Q: What does r2SCAN+rVV10 give for CsS$_{6}$Sb (No. 14)?
A: The Sb quadrupolar coupling magnitude is 357 MHz and the highest-frequency Sb NQR line is 107 MHz.

Task: estimate the r²SCAN result for NaCaY(SO4)3 (R3c).
Answer: Ca quadrupolar coupling magnitude 0.028 MHz, highest-frequency Ca NQR line 0.006 MHz, principal component of the electric field gradient at the yttrium site -3.32 ×10²¹ V/m², asymmetry parameter of the electric field gradient at Y 0.00, principal component of the electric field gradient at the sulfur site -1.64 ×10²¹ V/m² and asymmetry parameter of the electric field gradient at S 0.73

Task: estimate the r²SCAN result for Bi$_{2}$CaO$_{6}$Rh (No. 14).
Answer: Bi quadrupolar coupling magnitude 211 MHz, highest-frequency Bi NQR line 32.7 MHz, principal component of the electric field gradient at the rhodium site -5.89 ×10²¹ V/m² and asymmetry parameter of the electric field gradient at Rh 0.39

Task: estimate the r2SCAN+rVV10 result for Eu$_{2}$I$_{3}$SbSr (No. 123).
Answer: Eu quadrupolar coupling magnitude 336 MHz, highest-frequency Eu NQR line 101 MHz, principal component of the electric field gradient at the antimony site 0.19 ×10²¹ V/m², asymmetry parameter of the electric field gradient at Sb 0.00, Sb quadrupolar coupling magnitude 2.45 MHz and highest-frequency Sb NQR line 0.736 MHz

Task: estimate the r2SCAN+rVV10 result for C7H7NO (P21/c).
Answer: N quadrupolar coupling magnitude 1.90 MHz and highest-frequency N NQR line 1.57 MHz

Task: estimate the r²SCAN result for Ba2LaTeO6 (I4/m).
Answer: La quadrupolar coupling magnitude 1.78 MHz, highest-frequency La NQR line 0.381 MHz, principal component of the electric field gradient at the tellurium site 0.33 ×10²¹ V/m² and asymmetry parameter of the electric field gradient at Te 0.00

Task: estimate the r2SCAN+rVV10 result for Bi$_{3}$La$_{10}$Sb$_{3}$ (No. 189).
Answer: Sb quadrupolar coupling magnitude 74.6 MHz and highest-frequency Sb NQR line 20.2 MHz

Q: What does r2SCAN+U give for Ba$_{2}$Cu$_{2}$F$_{12}$Rh (No. 2)?
A: The Cu quadrupolar coupling magnitude is 98.9 MHz, the highest-frequency Cu NQR line is 56.0 MHz, the principal component of the electric field gradient at the rhodium site is -18.9 ×10²¹ V/m² and the asymmetry parameter of the electric field gradient at Rh is 0.15.